First-principles data

pseudocubic P4Si3 (P-43m) was studied in r2SCAN, where its cell volume equals 131.3 Å³ and its number of formula units Z equals 1.
Within r2SCAN, ordered Cs0.5Rb0.5At (R-3m) is found to have a cell volume (hexagonal axes, 12 atoms) of 702.6 Å³ and a volume per atom of 58.55 Å³.
AgAlCuInSe4 (I-4) was studied in PBEsol, where its cell volume equals 385.5 Å³, its number of formula units Z equals 2 and its volume per atom equals 24.10 Å³.
Within PBEsol+D3(BJ), kyawthuite (bismuth antimonate) (C2/c) is found to have a cell volume (Z = 4) of 307.1 Å³ and a volume per atom of 12.79 Å³.
delta′-Ti2N (I41/amd) was studied in PBEsol, where its cell volume (12 atoms) equals 148.0 Å³.
Within HSE06+D3, AsBaMg2Sb (Pnma) is found to have a cell volume of 539.8 Å³ and a number of atoms in the cell of 20.
ThRu2Ge2 (I4/mmm) was studied in PET-OMat-S (machine-learned potential), where its cell volume equals 185.0 Å³ and its number of atoms in the cell equals 10.
Within SevenNet-l3i5 (machine-learned potential), SbTe (Fm-3m) is found to have a cell volume (Z = 4) of 254.5 Å³.